(01-12) Ba10(PO4)6S surface (P-3), BaO (out of Ba3O) termination above O, O (out of PO3), a half layer of Ba, PO2 (out of PO3), 2 Ba (out of Ba3O) and Ba, from the bulk band edges
functional: hybrid DFT (HSE06)
E_vac − E_CBM: 0.31 eV

(101) SrGa2As2 surface (P2/m), Sr termination above Ga, from the bulk band edges
functional: DFT (r2SCAN)
E_vac − E_CBM: 2.31 eV